Calculated properties

## Ho(SeO3)Cl (Pnma, no. 62)
r2SCAN shifted to the HSE06 gap results
remark: 4f levels left out
onset of direct absorption at 1 per μm: 6.11 eV
calculated onset above band gap: 0.08 eV
onset of direct absorption at 10 per μm: 6.14 eV
direct absorption at 589 nm: 0.00 per μm
efficiency of an ideal solar cell 0.5 μm thick by direct absorption: 0.0 %

## Ba4MnTaO8 (Cmmm, no. 65)
r2SCAN+U shifted to the HSE06 gap results
onset of direct absorption at 1 per μm: 3.16 eV
calculated onset above band gap: 0.49 eV
onset of direct absorption at 10 per μm: 4.56 eV
direct absorption at 589 nm: 0.00 per μm
efficiency of an ideal solar cell 0.5 μm thick by direct absorption: 2.5 %

## Fr4CaMg3F12 (R-3m, no. 166)
r2SCAN shifted to the HSE06 gap+SOC results
onset of direct absorption at 1 per μm: 8.20 eV
calculated onset above band gap: 0.06 eV
onset of direct absorption at 10 per μm: 9.15 eV
direct absorption at 589 nm: 0.00 per μm
efficiency of an ideal solar cell 0.5 μm thick by direct absorption: 0.0 %

## C10H11BrO (P2_1, no. 4)
r2SCAN+rVV10 shifted to the HSE06 gap results
onset of direct absorption at 1 per μm: 5.36 eV
calculated onset above band gap: 0.09 eV
onset of direct absorption at 10 per μm: 5.42 eV
direct absorption at 589 nm: 0.00 per μm
efficiency of an ideal solar cell 0.5 μm thick by direct absorption: 0.0 %

## C10H16ClN2S4Sb (P-1, no. 2)
r2SCAN+rVV10 shifted to the HSE06 gap results
onset of direct absorption at 1 per μm: 3.65 eV
calculated onset above band gap: 0.07 eV
onset of direct absorption at 10 per μm: 3.82 eV
direct absorption at 589 nm: 0.00 per μm
efficiency of an ideal solar cell 0.5 μm thick by direct absorption: 0.7 %

## FrBiF6 (R-3, no. 148)
r2SCAN shifted to the HSE06 gap+SOC results
onset of direct absorption at 1 per μm: 4.98 eV
calculated onset above band gap: 0.15 eV
onset of direct absorption at 10 per μm: 5.25 eV
direct absorption at 589 nm: 0.00 per μm
efficiency of an ideal solar cell 0.5 μm thick by direct absorption: 0.0 %

## K3Ta2AsS11 (Cc, no. 9)
r2SCAN shifted to the HSE06 gap results
onset of direct absorption at 1 per μm: 2.86 eV
calculated onset above band gap: 0.08 eV
onset of direct absorption at 10 per μm: 2.93 eV
direct absorption at 589 nm: 0.00 per μm
efficiency of an ideal solar cell 0.5 μm thick by direct absorption: 6.1 %

## KLiNpBr5 (C2/c, no. 15)
r2SCAN+rVV10 shifted to the HSE06 gap results
onset of direct absorption at 1 per μm: 3.84 eV
calculated onset above band gap: 0.24 eV
onset of direct absorption at 10 per μm: 5.03 eV
direct absorption at 589 nm: 0.00 per μm
efficiency of an ideal solar cell 0.5 μm thick by direct absorption: 0.3 %

## AcCmV2O8 (I-4m2)
r2SCAN shifted to the HSE06 gap results
onset of direct absorption at 1 per μm: 4.72 eV
calculated onset above band gap: 0.39 eV
onset of direct absorption at 10 per μm: 5.20 eV
direct absorption at 589 nm: 0.00 per μm
efficiency of an ideal solar cell 0.5 μm thick by direct absorption: 0.0 %

## Ac(NO3)2Br (C2/c, no. 15)
r2SCAN shifted to the HSE06 gap results
onset of direct absorption at 1 per μm: 4.40 eV
calculated onset above band gap: 0.04 eV
onset of direct absorption at 10 per μm: 4.60 eV
direct absorption at 589 nm: 0.00 per μm
efficiency of an ideal solar cell 0.5 μm thick by direct absorption: 0.0 %

## CsRbPbCl4 (I4mm)
r2SCAN+rVV10 shifted to the HSE06 gap results
onset of direct absorption at 1 per μm: 3.35 eV
calculated onset above band gap: 0.00 eV
onset of direct absorption at 10 per μm: 3.89 eV
direct absorption at 589 nm: 0.00 per μm
efficiency of an ideal solar cell 0.5 μm thick by direct absorption: 2.0 %

## CsRbGeF6 (P312, no. 149)
r2SCAN shifted to the HSE06 gap results
onset of direct absorption at 1 per μm: 8.64 eV
calculated onset above band gap: 0.60 eV
onset of direct absorption at 10 per μm: 9.22 eV
direct absorption at 589 nm: 0.00 per μm
efficiency of an ideal solar cell 0.5 μm thick by direct absorption: 0.0 %

## K3PrNd2S6 (C2/m)
r2SCAN+rVV10 shifted to the HSE06 gap results
remark: 4f levels left out
onset of direct absorption at 1 per μm: 3.59 eV
calculated onset above band gap: 0.46 eV
onset of direct absorption at 10 per μm: 3.69 eV
direct absorption at 589 nm: 0.00 per μm
efficiency of an ideal solar cell 0.5 μm thick by direct absorption: 0.8 %

## HgCdRe2O8 (C2/m)
r2SCAN+rVV10 shifted to the HSE06 gap results
onset of direct absorption at 1 per μm: 3.70 eV
calculated onset above band gap: 0.12 eV
onset of direct absorption at 10 per μm: 4.78 eV
direct absorption at 589 nm: 0.00 per μm
efficiency of an ideal solar cell 0.5 μm thick by direct absorption: 0.5 %

## Zn2VO(PO4)2 (I4cm, no. 108)
r2SCAN+U shifted to the HSE06 gap results
onset of direct absorption at 1 per μm: 4.76 eV
calculated onset above band gap: 0.02 eV
onset of direct absorption at 10 per μm: 6.78 eV
direct absorption at 589 nm: 0.00 per μm
efficiency of an ideal solar cell 0.5 μm thick by direct absorption: 0.0 %

## SrCaYRuO6 (Pc, no. 7)
r2SCAN shifted to the HSE06 gap results
onset of direct absorption at 1 per μm: 2.82 eV
calculated onset above band gap: 0.02 eV
onset of direct absorption at 10 per μm: 3.11 eV
direct absorption at 589 nm: 0.00 per μm
efficiency of an ideal solar cell 0.5 μm thick by direct absorption: 6.7 %

## SbS8Cl3 (P-1, no. 2)
r2SCAN+rVV10 shifted to the HSE06 gap results
onset of direct absorption at 1 per μm: 3.66 eV
calculated onset above band gap: 0.15 eV
onset of direct absorption at 10 per μm: 4.05 eV
direct absorption at 589 nm: 0.00 per μm
efficiency of an ideal solar cell 0.5 μm thick by direct absorption: 0.7 %

## Na3TbAc2S6 (C2/m, no. 12)
r2SCAN+rVV10 shifted to the HSE06 gap results
remark: 4f levels left out
onset of direct absorption at 1 per μm: 3.85 eV
calculated onset above band gap: 0.45 eV
onset of direct absorption at 10 per μm: 3.96 eV
direct absorption at 589 nm: 0.00 per μm
efficiency of an ideal solar cell 0.5 μm thick by direct absorption: 0.2 %

## ScOF (Pmmn, no. 59)
r2SCAN+rVV10 shifted to the HSE06 gap results
onset of direct absorption at 1 per μm: 6.55 eV
calculated onset above band gap: 0.05 eV
onset of direct absorption at 10 per μm: 6.84 eV
direct absorption at 589 nm: 0.00 per μm
efficiency of an ideal solar cell 0.5 μm thick by direct absorption: 0.0 %

## BaCuPdF6 (C2, no. 5)
r2SCAN shifted to the HSE06 gap results
onset of direct absorption at 1 per μm: 4.42 eV
calculated onset above band gap: 0.32 eV
onset of direct absorption at 10 per μm: 4.85 eV
direct absorption at 589 nm: 0.00 per μm
efficiency of an ideal solar cell 0.5 μm thick by direct absorption: 0.0 %

## IrF3 (R-3c)
r2SCAN shifted to the HSE06 gap results
onset of direct absorption at 1 per μm: 3.42 eV
calculated onset above band gap: 0.19 eV
onset of direct absorption at 10 per μm: 3.55 eV
direct absorption at 589 nm: 0.00 per μm
efficiency of an ideal solar cell 0.5 μm thick by direct absorption: 1.6 %

## SrAlB3O6F2 (P2_1/c, no. 14)
r2SCAN shifted to the HSE06 gap results
onset of direct absorption at 1 per μm: 8.09 eV
calculated onset above band gap: 0.25 eV
onset of direct absorption at 10 per μm: 8.73 eV
direct absorption at 589 nm: 0.00 per μm
efficiency of an ideal solar cell 0.5 μm thick by direct absorption: 0.0 %

## Cs3AgCd2Br8 (P-3m1, no. 164)
r2SCAN+rVV10 shifted to the HSE06 gap results
onset of direct absorption at 1 per μm: 3.80 eV
calculated onset above band gap: 0.53 eV
onset of direct absorption at 10 per μm: 4.47 eV
direct absorption at 589 nm: 0.00 per μm
efficiency of an ideal solar cell 0.5 μm thick by direct absorption: 0.7 %

## Ca7SCl12 (R-3, no. 148)
r2SCAN+rVV10 shifted to the HSE06 gap results
onset of direct absorption at 1 per μm: 6.10 eV
calculated onset above band gap: 0.03 eV
onset of direct absorption at 10 per μm: 6.25 eV
direct absorption at 589 nm: 0.00 per μm
efficiency of an ideal solar cell 0.5 μm thick by direct absorption: 0.0 %